DFT results

* LaNiSb (P63/mmc), (10-10) surface, ending in NiSb over 2 La: r²SCAN vacuum work function 4.1 eV